Calculated properties

Formula, Space group, System, Functional, Remark, Result
Nd2CuO4-type La2PdO4, -, -, r2SCAN meta-GGA, -, elastic stiffness constant C11 262 GPa; elastic stiffness constant C12 148 GPa; elastic stiffness constant C13 68.1 GPa; elastic stiffness constant C33 195 GPa; elastic stiffness constant C44 38.7 GPa; elastic stiffness constant C66 93.5 GPa
orthorhombic PuI2Br, Immm, -, r2SCAN+rVV10, -, volume 41 Å3/atom
cubic TaMnNi4, F-43m, -, r2SCAN meta-GGA, -, logarithmic derivative of the magnetic moment with respect to volume 0.58; K 216 GPa
MoCo5, Cmmm, -, DFT (PBEsol), -, formation enthalpy 0.0 eV atom⁻¹
La2BiO5, P21/c, -, r2SCAN + spin-orbit coupling, "The undoped crystal's own electrons and holes change the coefficient by 10 μV/K or more up to 10²⁰ per cm³ at 300 K, up to 10²⁰ at 600 K and up to 10²¹ at 900 K, and the second set's often at heavier doping and lower temperature too. Those values, of which some even have their sign reversed, hang on the gap, and on giving electrons and holes the same relaxation time. r2SCAN usually makes a gap too narrow. HSE06 gives these bands a gap of 0.11 eV", intrinsic thermopower along the third most conductive direction at 300 K 71 uV/K; intrinsic thermopower along the third most conductive direction at 600 K 97 uV/K; intrinsic thermopower along the third most conductive direction at 900 K 86 uV/K
TlScSe2, R-3m, -, HSE06 + spin-orbit coupling, -, undoped electrical conductivity over relaxation time at 600 K 0.0013 ×10¹⁸ per Ω m s; undoped electrical conductivity over relaxation time at 900 K 0.041 ×10¹⁸ per Ω m s
tetragonal Ag3In, I4/mmm, -, r2SCAN meta-GGA, -, Ag 4d projected DOS at the Fermi level (states/eV per Ag atom) 0.046; In 5s projected DOS at the Fermi level (states/eV per In atom) 0.11; In 5p projected DOS at the Fermi level (states/eV per In atom) 0.55
orthorhombic Ba4InTaO8, Cmmm, temperature: 300 K, r2SCAN meta-GGA, -, cubic-to-harmonic force ratio in percent at classical thermal displacements 16; percent 4-phonon contribution to τ⁻¹ of heat-carrying phonons 14; tunnelling contribution as a percentage of thermal conductivity 11
73.9Al2O3–26.1HfO2 glass (mol%), -, -, r2SCAN+rVV10, a learned potential made the glass; this method failed its lab check; its conductivities tend to be low, 600 K thermal conductivity by the Allen-Feldman (AF) method 1.57 W/m-K
monoclinic BaZnAs2O7, P21/c, electrons in the conduction band, HSE06 + spin-orbit coupling, -, largest ratio of power factor to scattering time at 300 K 2.7 ×10¹⁰ W/(m K² s); largest ratio of power factor to scattering time at 600 K 7.7 ×10¹⁰ W/(m K² s); largest ratio of power factor to scattering time at 900 K 14 ×10¹⁰ W/(m K² s)
tetragonal La9InSn2, P4/mmm, -, r2SCAN meta-GGA, -, La 5d electron count per atom (filled states) 2.3; mean energy of the filled lanthanum 5d states measured from the Fermi level -1.17 eV; La 4f electron count per atom (filled states) 0.1; mean energy of the filled lanthanum 4f states measured from the Fermi level -0.85 eV; In 5s electron count per atom (filled states) 1.2; mean energy of the filled indium 5s states measured from the Fermi level -5.20 eV
cubic Ta6MnGa, Pm-3, -, r2SCAN meta-GGA, "metallic, and in good metals electrons carry most of the heat", Pugh's ductility index (B/G) 1.75; longitudinal sound velocity 4.69 km s⁻¹; v_t 2.67 km s⁻¹; average sound speed v_avg 2.97 km s⁻¹; Debye temperature θ_D 344 K; amorphous limit of the lattice thermal conductivity 0.84 W/m-K
Ba2MgZnSb4, I-4m2, -, r2SCAN+rVV10, -, DOS at E_F with SOC 0.009 per eV per atom
Si0.125Ge0.875–Si0.25Ge0.75 heterointerface grown on Si0.25Ge0.75(001), -, -, HSE06 + spin-orbit coupling, -, conduction-band edge of Si0.25Ge0.75 above that of Si0.125Ge0.875 -0.058 eV; valence-band edge of Si0.125Ge0.875 above that of Si0.25Ge0.75 0.126 eV; computed bandgap of Si0.125Ge0.875 0.856 eV; computed bandgap of Si0.25Ge0.75 0.925 eV
orthorhombic tritin tetroxide, Pbam, -, r2SCAN meta-GGA, -, average volume of tin atoms by Bader partitioning 19.2 Å3; average volume of oxygen atoms by Bader partitioning 14.6 Å3
orthorhombic Ba3Zn4Si4, Immm, -, r2SCAN meta-GGA, -, volume 24 Å3/atom
triclinic SrCa6Pd3O12, P1, -, r2SCAN meta-GGA, -, elastic shear modulus 57 GPa; elastic modulus 147 GPa
orthorhombic LiMg2ReN4, Pmn21, temperature: 300 K, r2SCAN meta-GGA, -, grain-interior phonon thermal conductivity parallel to a at 100 nm grain size 7.7 W/m-K; intragranular κ_lat along the b axis (grain size 100 nm) 7.8 W/m-K; κ_L ∥ c (within one 100 nm grain) 11 W/m-K
Sc2MgTi, P4/mmm, -, r2SCAN meta-GGA, -, EFG V_zz (Sc) -0.19 ×10²¹ V/m²; electric field gradient asymmetry η at the scandium nucleus 0.00; absolute value of eQV_zz/h at the scandium nucleus 1.01 MHz; highest nuclear quadrupole resonance frequency of scandium 0.217 MHz; EFG V_zz (Mg) -0.42 ×10²¹ V/m²; electric field gradient asymmetry η at the magnesium nucleus 0.00
amorphous Si70K30 oxide, -, -, r2SCAN+rVV10, a learned potential made the glass; the cells have voids, harmonic lattice specific heat C_V at 500 K 0.920 kJ/(kg K); harmonic lattice specific heat C_V at 600 K 0.971 kJ/(kg K)
tetragonal NaAlSe2, I4/mcm, electrons in the conduction band, r2SCAN + spin-orbit coupling, -, 600 K Seebeck coefficient when doped to 1e+18 carriers per cubic centimeter -388 uV/K; 600 K Seebeck coefficient when doped to 1e+19 carriers per cubic centimeter -199 uV/K; 600 K Seebeck coefficient when doped to 1e+20 carriers per cubic centimeter -66 uV/K
CoCrRuO6, P42nm, 99Ru Mössbauer spectrum, r2SCAN meta-GGA, -, Ru Mössbauer shift δ (w.r.t. Ru metal) 0.02 mm/s; Ru quadrupole coupling constant -1.24 mm/s; EFG V_zz (Ru) -16.1 ×10²¹ V/m²; electric field gradient asymmetry η at the ruthenium nucleus 0.97
Tl2ScSbTe4, P2/m, -, r2SCAN+rVV10, -, K_0 38 GPa
trigonal InMnGaF6, P312, ε_biax = -3% in the (0001) plane, PBEsol0, -, volume 16 Å3/atom
NiPt2Sn4, C2/m, -, r2SCAN meta-GGA, -, average Bader charge of Ni -0.29 e; average Bader charge of Pt -1.09 e; average Bader charge of Sn 0.62 e
TiGe2O6, C2/c, -, HSE06 hybrid DFT, -, computed VBM–CBM gap 5.1 eV
Hg2Sn2AsSb3, Cm, -, SevenNet-l3i5 (machine-learned potential), -, polycrystalline shear modulus in the Voigt-Reuss-Hill approximation 7.74 GPa; Young's modulus E in the Hill approximation 21.57 GPa; frequency of the highest optical mode at Γ in the computed cell 197.4 cm⁻¹; energy relative to the C2 ordering 22.07 meV per atom; Poisson's ratio (Hill) 0.394; polycrystalline P-wave velocity 2.616 km s⁻¹
HfZrAuZn, Amm2, -, r2SCAN meta-GGA, -, ε_2 at 0.5 eV excluding the intraband (Drude) term 58; ε_2 at 0.75 eV excluding the intraband (Drude) term 44; ε_2 at 1 eV excluding the intraband (Drude) term 35; ε_2 at 1.25 eV excluding the intraband (Drude) term 24; ε_2 at 1.5 eV excluding the intraband (Drude) term 21; ε_2 at 2 eV excluding the intraband (Drude) term 14
orthorhombic LaMg2VN4, Pmn21, temperature: 600 K, r2SCAN meta-GGA, -, median mean free path of heat carriers 27 nm; median v_g of heat-carrying phonons 2.7 km s⁻¹; median τ_ph (heat carriers) 9.3 ps
monoclinic Mn2PtBr8, C2/m, -, r2SCAN+U+rVV10, -, energy above the convex hull 77 meV per atom; crystal density 4.83 g/cm³; formation energy per atom including spin-orbit coupling -0.750 eV atom⁻¹
orthorhombic CuPd2PtO6, Cmmm, -, r2SCAN+U, -, real relative permittivity (n² − k²) at 633 nm 12; ε_2 at 633 nm 10
monoclinic Ba2SrIn2Sb4, C2/m, -, r2SCAN+rVV10, -, DOS at E_F with SOC 0.10 per eV per atom